Compound  Space group  System  Functional  Result
AgGaTeSe  Cc  Ag vacancy, in the growth that favours it most  r2SCAN+rVV10 with HSE06 band edges  formation energy E_f of the defect with charge 0 for a Fermi level at the top of the valence band 0.66 eV; formation energy E_f of the defect with charge -1 for a Fermi level at the top of the valence band 0.69 eV
3R-MoTe2  R3m  Mo on Te's site, site 3a at 0 0 0.42  HSE06  (+2/+1) double donor level above the valence band 0.11 eV; (+2/+1) double donor level below the conduction band 1.14 eV; (+1/0) donor level above the valence band 0.29 eV; (+1/0) donor level below the conduction band 0.96 eV; (0/-1) acceptor level above the valence band 0.67 eV; (0/-1) acceptor level below the conduction band 0.58 eV